First-principles data

* Pb2NaIO6 (Fm-3m): HSE06 hybrid DFT magnetic moment per formula unit 0.00 μB
* Mg3CaBa4 (Pmmm): r2SCAN meta-GGA magnetic moment per formula unit 0.00 μB
* K2AgAsCl6 (Fm-3m): HSE06 hybrid DFT magnetic moment per formula unit 0.00 μB
* Sc4BS3 (R-3m): r2SCAN meta-GGA (remark: the magnetic order is undecided) magnetic moment per formula unit 0.00 μB
* HfHgCuNaO4 (P-1): HSE06 hybrid DFT magnetic moment per formula unit 0.00 μB
* manganese arsenide (MnAs) (I4/mmm): r2SCAN meta-GGA magnetic moment per formula unit 0.00 μB
* L12 Pd3Fe: r2SCAN meta-GGA magnetic moment per formula unit 4.46 μB
* AuCo (P4/mmm): GGA-PBEsol (remark: another spin order may be lower) magnetic moment per formula unit 1.71 μB
* CoFe (P4mm): r2SCAN meta-GGA magnetic moment per formula unit 4.73 μB
* HgMg3Se4 (P-43m): r2SCAN+rVV10 magnetic moment per formula unit 0.00 μB
* SnNiRh2 (Fm-3m): PBEsol+SOC magnetic moment per formula unit 0.96 μB
* Mg5Se4S (Cmc2_1): HSE06 hybrid DFT magnetic moment per formula unit 0.00 μB
* RhInLi2F8 (P2_12_12): r2SCAN meta-GGA magnetic moment per formula unit 0.00 μB
* FeScSi (Pnma): GGA-PBE magnetic moment per formula unit 0.00 μB
* Sn2RuSe6 (P21/m): r2SCAN meta-GGA magnetic moment per formula unit 0.00 μB
* CdLa2Te4 (Fd-3m): r2SCAN+rVV10 magnetic moment per formula unit 0.00 μB
* ZnNiMn (P-4m2): r2SCAN meta-GGA (remark: the magnetic order is undecided) magnetic moment per formula unit 4.34 μB
* dibarium ferrite (Ba2Fe2O5) (P4/mmm): AM05+SOC (remark: not the ground state) magnetic moment per formula unit 8.11 μB
* SrCrF6 (R-3m): GGA-PBEsol (remark: another spin order may be lower) magnetic moment per formula unit 2.0 μB
* Ba3(O2)7 (Cmmm): GGA-PBEsol (remark: the magnetic order is undecided) magnetic moment per formula unit 0.00 μB
* CaFe2O4-type La2BaO4: r2SCAN meta-GGA magnetic moment per formula unit 0.00 μB
* Ni2PtFe3 (Pmma): GGA-PBEsol (remark: another spin order may be lower) magnetic moment per formula unit 9.58 μB
* Th3P4-type Nd3Te4: rVV10 (remark: 4f moments left out) magnetic moment per formula unit 0.00 μB
* Al5Nb (P4/nmm): r2SCAN meta-GGA magnetic moment per formula unit 0.00 μB
* Ni3Pd2PtCo4 (P4mm): PBEsol+SOC (remark: another spin order may be lower) magnetic moment per formula unit 9.84 μB
* Al2GeS4 (P-3m1): r2SCAN+rVV10 magnetic moment per formula unit 0.00 μB
* NiCrO3 (R-3): PBEsol+SOC magnetic moment per formula unit 0.00 μB
* AlSnCoRu (P4mm): GGA-PBE magnetic moment per formula unit 0.41 μB
* V2OH2F2 (C2/c): HSE06 hybrid DFT (remark: another spin order may be lower) magnetic moment per formula unit 4.00 μB
* Ir3S8 (R-3): r2SCAN meta-GGA magnetic moment per formula unit 0.00 μB
* TaSbO4 (Pnna): r2SCAN meta-GGA magnetic moment per formula unit 0.00 μB
* strontium copper oxychloride (Sr2CuO2Cl2) (I4/mmm): PBE0 (remark: in its own antiferromagnetic order) magnetic moment per formula unit 0.00 μB